crystal; symmetry; functional; unit cell volume [Å³]; number of atoms in the cell; volume per atom [Å³]
In3SSe; P2/m; hybrid DFT (HSE06); 261.8; 10; 26.18